DFT (PBEsol) run on CdZnGeSe4 (I-4), +2.4% uniaxial strain along [100] finished: total energy per atom referenced to zero strain = 1.354 meV per atom, axial stress under uniaxial loading (tensile positive) = 0.756 GPa
DFT-LDA run on CuGaO₆Si₂ (R3), (0001) biaxial strain, ε = -1% finished: total energy per atom referenced to zero strain = 3.173 meV per atom, mean in-plane stress σ_∥ (positive = tensile) = -5.504 GPa
MACE-MPA-0 (machine-learned potential) run on O₈Sc₄Ti (C2/m), +1.5% (010) biaxial strain, out-of-plane dimension fixed finished: total energy per atom referenced to zero strain = 4.596 meV per atom, mean in-plane stress σ_∥ (positive = tensile) = 3.792 GPa
HSE06 hybrid DFT run on ordered AgInSe₁.₅S₀.₅ (Pm), uniaxial [010] strain of -1% finished: total energy per atom referenced to zero strain = 0.374 meV per atom, axial stress under uniaxial loading (tensile positive) = -0.423 GPa
DFT-LDA run on SrSi2-type barium silicide, (111) biaxial strain, ε = -1% finished: total energy per atom referenced to zero strain = 2.148 meV per atom, mean in-plane stress σ_∥ (positive = tensile) = -1.460 GPa
DFT (PBEsol) run on zincblende boron monophosphide (F4̄3m), sheared by +1.5% between the [001] and [110] axes finished: total energy per atom referenced to zero strain = 1.521 meV per atom, shearing stress (τ) = 2.822 GPa
GAM run on Al₂In₃N₂P₃ (R3m), (0001) biaxial strain, ε = -1% finished: total energy per atom referenced to zero strain = 2.356 meV per atom, mean in-plane stress σ_∥ (positive = tensile) = -1.831 GPa
r2SCAN meta-GGA run on ordered Cs₀.₇₅Na₀.₂₅Te (Immm), uniaxial [001] strain of +0.8% finished: total energy per atom referenced to zero strain = 0.173 meV per atom, axial stress under uniaxial loading (tensile positive) = 0.172 GPa
PET-OMAD-S (machine-learned potential) run on ZnHgSeTe (P3m1), +3% biaxial strain in the (001) plane, other dimensions held finished: total energy per atom referenced to zero strain = 16.22 meV per atom, mean in-plane stress σ_∥ (positive = tensile) = 2.843 GPa
SCAN+rVV10 run on Al₃As₂Sb (Imm2), (010) biaxial strain, ε = +3% finished: total energy per atom referenced to zero strain = 19.43 meV per atom, mean in-plane stress σ_∥ (positive = tensile) = 4.091 GPa
MACE-MPA-0 (machine-learned potential) run on Cu₂S₃Si (Imm2), (010) biaxial strain, ε = -0.75% finished: total energy per atom referenced to zero strain = 0.865 meV per atom, mean in-plane stress σ_∥ (positive = tensile) = -1.048 GPa
SevenNet-0+D3(BJ) (machine-learned potential) run on MgO₄Sn₃ (I4mm), sheared by +3.6% between the [110] and [001] axes finished: total energy per atom referenced to zero strain = 0.152 meV per atom, shearing stress (τ) = 0.083 GPa
rigid-ion Morse (force field) run on BaZnO2 (P3121), -3.6% uniaxial strain along [0001], other dimensions held finished: total energy per atom referenced to zero strain = 6.836 meV per atom, axial stress under uniaxial loading (tensile positive) = -3.607 GPa
MACE-MPA-0 (machine-learned potential) run on hcp Ni (P63/mmc), -3% biaxial strain in the (10-10) plane, other dimensions held finished: total energy per atom referenced to zero strain = 31.50 meV per atom, mean in-plane stress σ_∥ (positive = tensile) = -16.78 GPa
r2SCAN+rVV10 run on PtS₂Se₂Ti (P3̄m1), -2.25% (112̄0) biaxial strain, out-of-plane dimension fixed finished: total energy per atom referenced to zero strain = 7.079 meV per atom, mean in-plane stress σ_∥ (positive = tensile) = -2.545 GPa
r2SCAN meta-GGA run on ordered Ga₀.₇₅Al₀.₂₅As₀.₅Sb₀.₅ (R3m), uniaxial [11̄00] strain of +2% finished: total energy per atom referenced to zero strain = 3.024 meV per atom, axial stress under uniaxial loading (tensile positive) = 1.886 GPa
MACE-MPA-0 (machine-learned potential) run on CoB (Pnma), +3% biaxial strain in the (010) plane, other dimensions held finished: total energy per atom referenced to zero strain = 24.06 meV per atom, mean in-plane stress σ_∥ (positive = tensile) = 15.38 GPa
PET-OMAD-S (machine-learned potential) run on ordered In₀.₅Ga₀.₅P₀.₅As₀.₅ (P3m1), (101̄0) biaxial strain, ε = -0.8% finished: total energy per atom referenced to zero strain = 1.185 meV per atom, mean in-plane stress σ_∥ (positive = tensile) = -0.997 GPa
MACE-MPA-0 (machine-learned potential) run on Cu2InGaTe4 (I-4), +2.25% biaxial strain in the (110) plane, other dimensions held finished: total energy per atom referenced to zero strain = 9.740 meV per atom, mean in-plane stress σ_∥ (positive = tensile) = 2.207 GPa
PET-OMAD-S (machine-learned potential) run on ordered Ba₀.₅Sr₀.₅Zr₀.₅Ti₀.₅O₃ (F4̄3m), uniaxially strained by +4.5% along [001], zero transverse strain finished: total energy per atom referenced to zero strain = 22.23 meV per atom, axial stress under uniaxial loading (tensile positive) = 11.11 GPa
SCAN+rVV10 run on Ag2SiTe3 (Imm2), +1.5% uniaxial strain along [100] finished: total energy per atom referenced to zero strain = 0.628 meV per atom, axial stress under uniaxial loading (tensile positive) = 0.673 GPa
r2SCAN meta-GGA run on D03 triiron silicide, uniaxial [111] strain of -3% (remark: doubtful) finished: total energy per atom referenced to zero strain = 10.24 meV per atom, axial stress under uniaxial loading (tensile positive) = -11.03 GPa
GFN1-xTB (tight binding) run on Cu (Fm-3m), +3.6% shear strain between [001] and [110] finished: total energy per atom referenced to zero strain = 1.819 meV per atom, shearing stress (τ) = 1.098 GPa
PET-MAD-S 1.6 (machine-learned potential) run on Cr6Al2GaB6 (C2/m), +3% biaxial strain in the (100) plane finished: total energy per atom referenced to zero strain = 23.41 meV per atom, mean in-plane stress σ_∥ (positive = tensile) = 12.71 GPa
MACE-MPA-0 (machine-learned potential) run on ordered In₀.₅Ga₀.₂₅Al₀.₂₅Sb (Amm2), (001) biaxial strain, ε = +1% finished: total energy per atom referenced to zero strain = 1.090 meV per atom, mean in-plane stress σ_∥ (positive = tensile) = 0.527 GPa
DFT-LDA run on 2H-chromium disulfide (P6₃/mmc), sheared by +3.6% between the [112̄0] and [0001] axes finished: total energy per atom referenced to zero strain = 0.382 meV per atom, shearing stress (τ) = 0.196 GPa
PET-OMat-S (machine-learned potential) run on CoNi₆PtSi₈ (Pm), -3% (001) biaxial strain, out-of-plane dimension fixed finished: total energy per atom referenced to zero strain = 27.49 meV per atom, mean in-plane stress σ_∥ (positive = tensile) = -12.67 GPa
r2SCAN meta-GGA run on Al₂B₅N₆P (R3m), +3% (0001) biaxial strain, out-of-plane dimension fixed finished: total energy per atom referenced to zero strain = 26.27 meV per atom, mean in-plane stress σ_∥ (positive = tensile) = 16.58 GPa
PET-OMat-S (machine-learned potential) run on Li₁₄N₆O₃P₂ (P3̄), (0001) biaxial strain, ε = -1.2% finished: total energy per atom referenced to zero strain = 1.533 meV per atom, mean in-plane stress σ_∥ (positive = tensile) = -2.358 GPa
DFT-LDA run on C₃H₁₂AlN (R3m), (112̄0) biaxial strain, ε = +1.2% finished: total energy per atom referenced to zero strain = 0.015 meV per atom, mean in-plane stress σ_∥ (positive = tensile) = 0.041 GPa
PET-OMat-S (machine-learned potential) run on TiFe3Al2 (P4/mmm), -2.4% biaxial strain in the (001) plane finished: total energy per atom referenced to zero strain = 11.63 meV per atom, mean in-plane stress σ_∥ (positive = tensile) = -6.601 GPa
MACE-MPA-0 (machine-learned potential) run on Cl₆GeRbSc (P312), (101̄0) biaxial strain, ε = -1.5% finished: total energy per atom referenced to zero strain = 0.794 meV per atom, mean in-plane stress σ_∥ (positive = tensile) = -0.260 GPa